First-principles data

Q: What does DFT-r2SCAN give for an isolated Fe solute atom in tetragonal titanium trialuminide (space group I4/mmm) (remark: it replaces Ti; with a chemical potential of -1.75 eV for the replaced atom)?
A: The heat of solution from its element is -0.15 eV.

Task: estimate the DFT-r2SCAN result for an isolated Sr solute atom in orthorhombic titanium cobalt arsenide (TiCoAs) (space group Pnma) (remark: it replaces Ti; with a chemical potential of -1.88 eV for the replaced atom).
Answer: heat of solution from its element 1.41 eV

Q: What does DFT-r2SCAN give for an isolated W solute atom in orthorhombic palladium telluride (Pd$_{3}$Te$_{2}$) (space group Cmcm) (remark: it replaces Pd; with a chemical potential of -0.27 eV for the replaced atom)?
A: The heat of solution from its element is 1.73 eV.

Q: What does r²SCAN+rVV10 give for a dilute Mn solute in Hf3Te2 (space group I4/mmm) (remark: it replaces Hf; with a chemical potential of -0.29 eV for the replaced atom)?
A: The heat of solution from its element is 0.79 eV.

Task: estimate the DFT-r2SCAN result for an isolated Al solute atom in rhombohedral Nb$_{6}$Zn$_{7}$ intermetallic (space group R$\bar{3}$m) (remark: it replaces Zn; with a chemical potential of -0.38 eV for the replaced atom).
Answer: heat of solution from its element -1.05 eV

Task: estimate the DFT-r2SCAN result for an isolated Pt solute atom in D8m pentatungsten trisilicide (remark: it replaces Si; with a chemical potential of -0.47 eV for the replaced atom).
Answer: heat of solution from its element -0.26 eV

Task: estimate the DFT-r2SCAN result for an isolated V solute atom in C40 tantalum digermanide (remark: it replaces Ta; with a chemical potential of -0.67 eV for the replaced atom).
Answer: heat of solution from its element -0.35 eV

Q: What does DFT-r2SCAN give for a dilute Y solute on V's site in V3S (space group P42/nbc) (remark: with a chemical potential of 0.0 eV for the replaced atom)?
A: The heat of solution from its element is 1.80 eV.

Task: estimate the DFT-r2SCAN result for an isolated Mn solute atom in WC-type zirconium monotelluride (remark: it replaces Zr; with a chemical potential of -0.74 eV for the replaced atom).
Answer: heat of solution from its element 1.29 eV

Task: estimate the DFT-r2SCAN result for dilute Y incorporated on the Fe sublattice (YFe) in tetragonal diiron boride (space group I4/mcm) (remark: with a chemical potential of -0.19 eV for the replaced atom).
Answer: heat of solution from its element 3.32 eV

Q: What does DFT-r2SCAN give for an isolated Co solute atom in layered perovskite distrontium iridium tetroxide (remark: it replaces Ir; with a chemical potential of -0.06 eV for the replaced atom)?
A: The heat of solution from its element is -1.11 eV.

Q: What does DFT-r2SCAN give for a dilute Cr solute in AlTi3N4 (space group Pm-3m) (remark: it replaces Al; with a chemical potential of -2.23 eV for the replaced atom)?
A: The heat of solution from its element is -2.49 eV.